First-principles data

At the rVV10 level, TiTaPd₂Si₂ (Amm2, no. 38) shows a cell volume V of 188.7 Å³ and a number of atoms in the cell of 12.

According to PBE, Mg₂In₅Ga (P4mm, no. 99) has a cell volume (8 atoms) of 196.8 Å³ and a volume per atom of 24.60 Å³.

At the PBEsol level, BaSrAu₃ (Amm2, no. 38) shows a unit-cell volume (Z = 4) of 557.4 Å³ and a volume per atom of 27.87 Å³.

At the HSE06 level, Lu₂BiO₂ (I4/mmm, no. 139) shows a conventional cell volume of 192.2 Å³ and a number of atoms in the cell of 10.

At the PET-OMat-S (machine-learned potential) level, Li4Zn4AsP3 (P-43m) shows a volume of the conventional unit cell of 195.4 Å³, a number of atoms in the cell of 12 and a volume per atom of 16.28 Å³.

At the r2SCAN+rVV10 level, RbLaO₂ (P6₃/mmc, no. 194) shows a unit-cell volume of 155.8 Å³, a number of atoms in the cell of 8 and a volume per atom of 19.48 Å³.

According to PBE+D3, wurtzite GaN (P6₃mc, no. 186) has a unit cell volume (4 atoms) of 46.72 Å³.

According to r²SCAN, Fe3Ni3Pt2 (Pmmm) has a unit-cell volume (Z = 1) of 99.60 Å³.

At the PBEsol level, CsKIn₂O₂ (Cm, no. 8) shows a unit cell volume of 299.4 Å³ and a number of atoms in the cell of 12.

According to PBEsol, SrAl2Te4 (I422) has a unit-cell volume of 446.2 Å³ and a number of formula units Z of 2.

According to PBE, CaNi2Si2 (I4/mmm) has a unit cell volume of 154.3 Å³ and a number of atoms in the cell of 10.

At the r²SCAN level, V₂Ni₃ (Cmcm, no. 63) shows a unit cell volume of 229.9 Å³ and a number of formula units Z of 4.

According to r²SCAN, Co₂Ta₉S₆ (P-62m, no. 189) has a volume of the conventional unit cell of 302.9 Å³ and a number of formula units Z of 1.

According to r2SCAN+SOC, CaO (P63/mmc) has a cell volume V of 54.97 Å³ and a number of formula units Z of 2.

According to PET-OMat-S (machine-learned potential), PtPd₅Cu₆ (Cmmm, no. 65) has a volume of the conventional unit cell of 327.3 Å³, a number of formula units Z of 2 and a volume per atom of 13.64 Å³.

According to PET-OMat-S (machine-learned potential), CrH2 (I4/mmm) has a unit cell volume of 35.31 Å³, a number of formula units Z of 2 and a volume per atom of 5.885 Å³.

At the LDA level, fcc Au shows a unit cell volume of 66.59 Å³, a number of atoms in the cell of 4 and a volume per atom of 16.65 Å³.

According to r²SCAN, BeCuGaSe₃ (Cm, no. 8) has a unit cell volume of 242.5 Å³, a number of formula units Z of 2 and a volume per atom of 20.21 Å³.

According to PBEsol, Si₂CGe (R3m, no. 160) has a unit-cell volume (hexagonal axes) of 356.3 Å³, a number of formula units Z of 6 and a volume per atom of 14.85 Å³.

At the HSE06 level, Cd₅Ag (P-6m2, no. 187) shows a unit cell volume of 125.2 Å³ and a number of atoms in the cell of 6.

At the r²SCAN level, Mg2ZnO3 (Cmcm) shows a cell volume (24 atoms) of 226.1 Å³.

At the r2SCAN+rVV10 level, K2HfSe3 (C2/m) shows a volume of the conventional unit cell (24 atoms) of 667.2 Å³.

According to MACE-MPA-0+D3(BJ) (machine-learned potential), Ca₃SiS (Imma, no. 74) has a unit cell volume (20 atoms) of 541.7 Å³.

According to PBE, wurtzite CdSe (P63mc) has a cell volume V of 119.4 Å³ and a number of atoms in the cell of 4.